## rhombohedral tellurium trioxide [R-3c, rhombohedral]
r²SCAN results
hole self-trapping energy: 0.474 eV
depth of the self-trapped hole's level: 1.44 eV

## monoclinic Ca2Si3O8 [P21/c, monoclinic]
r²SCAN results
hole self-trapping energy: 1.29 eV
depth of the self-trapped hole's level: 3.07 eV
depth of the level of a hole self-trapped on O: 3.07 eV